{"formula": "zinc metatitanate", "sg": "Fddd", "expt.": "ZnTiO3 (R-3): band gap 3.1 eV", "xc": "HSE06", "theoretical band gap [eV]": 4.38}
{"formula": "Mo2W", "sg": "C2/m", "xc": "r²SCAN", "unscreened plasma energy of free electrons [eV]": 7.79, "lowest plasmon [eV]": 10.89, "sunlight absorbed by an opaque piece [%]": 35, "daylight through a 10 nm film [%]": 15, "width of hyperbolic range [eV]": 0.00, "mean interband ε2 from 800 to 2500 nm": 20}
{"formula": "AcLa3Rb4Se8", "sg": "R-3m", "xc": "r2SCAN+rVV10", "energy of formation [eV/atom]": -2.09}
{"formula": "ZnPd2Hf", "sg": "P6_3/mmc", "xc": "HSE06", "theoretical band gap [eV]": 0.00}
{"formula": "rock-salt SrSe", "sg": "Fm-3m", "expt.": "formation enthalpy -385.8 kJ/mol (298 K)", "xc": "r2SCANh", "energy of formation [eV/atom]": -2.42}
{"formula": "ScLaPt2Al2", "sg": "P-3m1", "case": "at 12 GPa", "xc": "PBEsol", "lowest optical phonon at the zone centre (negative if imaginary) [cm⁻¹]": 88.00}
{"formula": "Rb4PoSe", "sg": "P4/mmm", "xc": "r2SCAN+rVV10", "electron mass (in the ab plane) [m_e]": 0.31, "electron mass (along c) [m_e]": 0.29}
{"formula": "barium indium oxide", "sg": "C2/m", "xc": "r²SCAN", "electronic permittivity": 4.08, "ionic permittivity": 11.0, "refractive index": 2.02, "birefringence": 0.103, "reflectance below the gap": 0.114, "electronic polarisability [Å³ per formula unit]": 18.7}
{"formula": "Ni2ScLaSi2", "sg": "P-3m1", "xc": "r²SCAN", "colour CIELAB (L*)": 71, "colour CIELAB (a*)": 2, "colour CIELAB (b*)": -1, "colour CIELAB (C*)": 3}
{"formula": "GaAl5", "sg": "C2", "xc": "PBEsol", "theoretical band gap [eV]": 0.00}
{"formula": "Al3Ga2Ca2Ba", "sg": "P6_3/mmc", "xc": "r²SCAN", "field gradient Vzz (Ba) [×10²¹ V/m²]": -1.29, "field gradient's asymmetry (Ba)": 0.00, "quadrupole coupling size (Ba) [MHz]": 7.36, "highest NQR line (Ba) [MHz]": 3.68, "field gradient Vzz (Ca) [×10²¹ V/m²]": -0.06, "field gradient's asymmetry (Ca)": 0.00}
{"formula": "GeSi2O6", "sg": "C2/c", "case": "N on the O site, Wyckoff position 8f (0.11, 0.3, 0.15)", "xc": "r2SCAN with HSE06 band edges", "remark": "further charges may be stable", "unpaired electrons (charge 0)": 1, "unpaired electrons (charge -1)": 0.00}
{"formula": "Mg2Sc2Au", "sg": "I4/mmm", "xc": "sX-LDA", "theoretical band gap [eV]": 0.00}
{"formula": "Ta2Ir2In", "sg": "P4/mbm", "xc": "r²SCAN", "field gradient Vzz (Ta) [×10²¹ V/m²]": 37.1, "quadrupole coupling size (Ta) [MHz]": 2847, "highest NQR line (Ta) [MHz]": 609, "field gradient Vzz (In) [×10²¹ V/m²]": 0.29, "field gradient's asymmetry (In)": 0.00}
{"formula": "Ca(N3)2·2H2O", "sg": "P21/c", "xc": "r2SCAN+rVV10", "mean Bader basin volume (Ca) [Å³]": 12.1, "mean Bader basin volume (O) [Å³]": 15.8, "mean Bader basin volume (N) [Å³]": 12.9, "mean Bader basin volume (H) [Å³]": 1.7}
{"formula": "Fe3Ga2Si3", "sg": "P-1", "xc": "r²SCAN", "largest spin moment within a sphere [μB]": 0.43}